Calculations on Ag₃Ga₃S₃Te₂Se (No. 157) (on the lattice of In3Ga3S3Te2Se) with r²SCAN+D3(BJ) yield a minimum optical phonon frequency ω_min at the Γ point (imaginary modes negative) of -62.22 cm⁻¹.
With r²SCAN, we obtain for BeZn3Te4 (P-43m) a minimum optical phonon frequency ω_min at the Γ point (imaginary modes negative) of 59.98 cm⁻¹, an orientationally averaged electronic relative permittivity εr,∞ of 7.587, a directionally averaged long-wavelength refractive index of 2.755 and a refractive index difference ne − no of 0.000.
Calculations on Ir2Ni (P-3m1) (-1% uniaxial strain along [11-20]) with r²SCAN yield a minimum optical phonon frequency ω_min at the Γ point (imaginary modes negative) of 95.07 cm⁻¹.
With r²SCAN+D3(BJ), we obtain for YZn₂SbO₆ (No. 146) a minimum optical phonon frequency ω_min at the Γ point (imaginary modes negative) of 95.15 cm⁻¹, an orientationally averaged electronic relative permittivity εr,∞ of 4.034, a directionally averaged long-wavelength refractive index of 2.009 and a refractive index difference ne − no of -0.037.
With HSE, we obtain for Nb2MoZn (P4/mmm) (-2.25% uniaxial strain along [110], other dimensions held) a minimum optical phonon frequency ω_min at the Γ point (imaginary modes negative) of 136.1 cm⁻¹.
Calculations on ZrTi₂SnS₈ (No. 12) with GFN1-xTB (tight binding) yield a minimum optical phonon frequency ω_min at the Γ point (imaginary modes negative) of -70.95 cm⁻¹.
Calculations on TiRh₂Ni (No. 123) with HSE yield a minimum optical phonon frequency ω_min at the Γ point (imaginary modes negative) of 175.3 cm⁻¹.
With HISS, we obtain for CsCO3 (R-3c) a minimum optical phonon frequency ω_min at the Γ point (imaginary modes negative) of 17.34 cm⁻¹.
With MACE-MPA-0 (machine-learned potential), we obtain for SnHf2SiO8 (P2/m) a minimum optical phonon frequency ω_min at the Γ point (imaginary modes negative) of -216.3 cm⁻¹.
Calculations on RhIn₂ (No. 225) with WC yield a minimum optical phonon frequency ω_min at the Γ point (imaginary modes negative) of 143.6 cm⁻¹.
With GGA-PBEsol, we obtain for CaRu₂SiGe (No. 107) a minimum optical phonon frequency ω_min at the Γ point (imaginary modes negative) of 151.9 cm⁻¹, a 300 K lattice-scattering resistivity in the basal plane of 19.89 μΩ cm, a c-axis electron-phonon resistivity at 300 K of 53.66 μΩ cm, an electron-phonon coupling strength λ of 0.196 and an electronic mean free path ℓ at 300 K of 9.646 nm.
With r²SCAN, we obtain for CdAlPSe (No. 160) (on the lattice of ZnAlPSe) a minimum optical phonon frequency ω_min at the Γ point (imaginary modes negative) of 38.55 cm⁻¹.
Calculations on 1T-PtS2 (P-3m1) (-3% biaxial strain in the (10-10) plane) with GFN1-xTB (tight binding) yield a minimum optical phonon frequency ω_min at the Γ point (imaginary modes negative) of -297.8 cm⁻¹.
Calculations on ZnHfO3 (R3c) with GGA-PBEsol yield a minimum optical phonon frequency ω_min at the Γ point (imaginary modes negative) of 78.71 cm⁻¹, an orientationally averaged electronic relative permittivity εr,∞ of 4.831, a directionally averaged long-wavelength refractive index of 2.198 and a refractive index difference ne − no of -0.032.
Calculations on Ca₂SSe (No. 166) (-0.75% biaxial strain in the (0001) plane) with r²SCAN yield a minimum optical phonon frequency ω_min at the Γ point (imaginary modes negative) of 151.8 cm⁻¹, an isotropic average of the lattice thermal conductivity tensor at 300 K of 11.02 W/(m K), a κL perpendicular to c at 300 K of 11.19 W/(m K), a κph ∥ c at 300 K of 10.69 W/(m K) and a mean phonon thermal conductivity κph at 300 K, excluding phonon-isotope scattering of 11.77 W/(m K).
With GGA-PBEsol, we obtain for RbN₃ (No. 123) (on the lattice of KN3) a minimum optical phonon frequency ω_min at the Γ point (imaginary modes negative) of 126.2 cm⁻¹, an orientationally averaged electronic relative permittivity εr,∞ of 2.745, a directionally averaged long-wavelength refractive index of 1.657 and a refractive index difference ne − no of 0.452.
Calculations on PtNiO₄ (No. 12) with r²SCAN+D3(BJ) yield a minimum optical phonon frequency ω_min at the Γ point (imaginary modes negative) of 201.0 cm⁻¹.
Calculations on CdHgZnSe₃ (No. 8) with Stillinger-Weber (force field) yield a minimum optical phonon frequency ω_min at the Γ point (imaginary modes negative) of 67.99 cm⁻¹.
Calculations on A15 W (-2.4% biaxial strain in the (110) plane) with HSE yield a minimum optical phonon frequency ω_min at the Γ point (imaginary modes negative) of 102.3 cm⁻¹.
With PET-OMAD-S+D3(BJ) (machine-learned potential), we obtain for CaZnAsCl (R-3m) a minimum optical phonon frequency ω_min at the Γ point (imaginary modes negative) of 46.96 cm⁻¹.
With rev-vdW-DF2, we obtain for InBr2I (C2/m) a minimum optical phonon frequency ω_min at the Γ point (imaginary modes negative) of 22.39 cm⁻¹.
With rev-vdW-DF2, we obtain for COSe (No. 160) a minimum optical phonon frequency ω_min at the Γ point (imaginary modes negative) of 85.35 cm⁻¹.
Calculations on In₃As₂Sb (No. 44) with r²SCAN yield a minimum optical phonon frequency ω_min at the Γ point (imaginary modes negative) of 46.82 cm⁻¹, an isotropic average of the lattice thermal conductivity tensor at 300 K of 13.46 W/(m K) and a mean phonon thermal conductivity κph at 300 K, excluding phonon-isotope scattering of 13.49 W/(m K).
Calculations on PtTe₅ (No. 10) (+2.25% shear strain between [010] and [100]) with HSE yield a minimum optical phonon frequency ω_min at the Γ point (imaginary modes negative) of 23.68 cm⁻¹.